| formula | symmetry | theory | result |
|---|---|---|---|
| trigonal Sc₉B₆N₄H₄ | P3m1, no. 156 | r²SCAN | cell volume V 233.7 Å³; number of formula units Z 1 |
| orthorhombic Sc₂Si₃ | Imm2, no. 44 | r²SCAN-L | unit cell volume (10 atoms) 181.3 Å³ |
| orthorhombic CeAm₂P₃ | Immm, no. 71 | r²SCAN+rVV10 | volume of the conventional unit cell (12 atoms) 289.2 Å³ |
| YPt5 | P6/mmm | GGA-PBEsol | unit cell volume 106.4 Å³; number of atoms in the cell 6 |
| orthorhombic MnSnO₄ | Pbcn, no. 60 | r²SCAN+rVV10 | volume of the unit cell (Z = 4) 250.1 Å³ |
| SrTaNO2 | P4mm | HSE | volume of the unit cell (5 atoms) 67.25 Å³ |
| Cd2SnGeP2Bi2 | C2 | GGA-PBEsol | conventional cell volume 461.7 Å³; number of formula units Z 2; volume per atom 28.86 Å³ |
| pekovite (SrSi₂B₂O₈) | - | r²SCAN | unit cell volume (52 atoms) 578.2 Å³ |
| Pd2NiSn4 | C2/m | optPBE-vdW | cell volume V (Z = 2) 295.1 Å³ |
| α-BeH2 | Ibam | r²SCAN | cell volume V 280.4 Å³; number of atoms in the cell 36; volume per atom 7.790 Å³ |
| trigonal BaMgPd₂Zn₂ | P-3m1, no. 164 | PET-OMat-S (machine-learned potential) | cell volume 132.5 Å³; number of formula units Z 1 |
| delafossite ScCuO₂ | R-3m, no. 166 | GGA-PBEsol | unit cell volume (hexagonal axes) 151.3 Å³; number of formula units Z 3 |
| tetragonal AgPN₂ | I-42d, no. 122 | r²SCAN+rVV10 | volume of the conventional unit cell 175.0 Å³; number of formula units Z 4; volume per atom 10.94 Å³ |
| trigonal Sn₂SiSSe₅ | P3m1, no. 156 | r²SCAN+rVV10 | unit cell volume (9 atoms) 217.5 Å³ |
| monoclinic C₁₈H₁₂N₂O₂ | C2, no. 5 | rVV10 | cell volume (68 atoms) 669.1 Å³; volume per atom 9.840 Å³ |
| rhombohedral Cs₂RbZn₃H₉ | R-3m, no. 166 | vdW-DF2 | volume of the unit cell (hexagonal axes) 704.0 Å³; number of atoms in the cell 45 |